Computed values

According to DFT-r2SCAN, LaRh$_2$Sn$_2$ in I4/mmm has a density of states at the Fermi level of 0.61 per eV per atom.
According to DFT-r2SCAN, pyrite platinum diphosphide has a one-dimensional r.m.s. amplitude of vibration of platinum atoms at 0 K of 0.025 Å and a one-dimensional r.m.s. amplitude of vibration of phosphorus atoms at 0 K of 0.040 Å.
At the DFT-r2SCAN level, the point defect V$_{\mathrm{Te}}^{0}$ in Cs$_2$Mo$_3$Te$_4$ in Pm-3m shows a net magnetic moment of the vacancy supercell relative to the pristine supercell of 0.00 μB.
According to DFT-r2SCAN, Mg$_5$AgGa$_6$ in Immm has a real permittivity ε′ at 633 nm of -13 and an ε″(633 nm) of 16.
According to DFT-r2SCAN, LaMnGe3 in P63/mmc has a mean imaginary part of the interband dielectric function from 800 to 2500 nm of 37.
At the DFT-r2SCAN level, La$_2$NiIr$_4$Ge$_3$ in P-4m2 shows a free-carrier plasma frequency of 2.43 eV, an rms Fermi velocity ⟨v_F²⟩^(1/2) of 2.86 ×10⁵ m/s, a λ × ρ$_0$ of 26.0 ×10⁻¹⁶ Ω m², a lowest plasma frequency ω$_p$ of 0.95 eV, a highest plasma frequency ω$_p$ in any direction of 2.90 eV and a ρ$_{0λ}$ along the best axis of 18.5 ×10⁻¹⁶ Ω m².
At the DFT-r2SCAN level, Mg2NiIr in P4/mmm shows a density of states at the Fermi level of 0.37 per eV per atom.
According to DFT-r2SCAN, Hf2FePdSb2 in I-42d has an occupation n_5s per Sb atom of 1.5, a normalized first moment of the occupied Sb 5s projected density of states about the VBM of -10.25 eV, an occupation n_5p per Sb atom of 3.6 and a normalized first moment of the occupied Sb 5p projected density of states about the VBM of -3.66 eV.
According to r2SCAN+D3(BJ), Y$_8$Si$_5$C in I-4 has an enthalpy of formation of -0.7 eV atom⁻¹.
At the r2SCAN shifted to the HSE06 gap level, CsK2ReO4 in I-4 shows a static index of refraction (electronic only) of 1.85, a high-frequency dielectric constant of 3.41, a RI at 589 nm of 1.90, a long-wavelength birefringence of 0.093, a birefringence (λ = 589 nm) of 0.091 and an Abbe value of 20.
At the DFT-PBEsol level, Fe$_5$Si in P-3m1 shows an EPC constant λ for minority-spin electrons of 0.42 and a spin-resolved λ$_{tr}$ for the minority channel of 0.43.
According to DFT-r2SCAN, a chemically disordered alloy of Ti$_x$Hf$_{1-x}$Si$_2$ (x = 0.5) in Cmcm has a mean nearest-neighbour Ti–Si distance of 2.70 Å and a mean nearest-neighbour Hf–Si distance of 2.75 Å.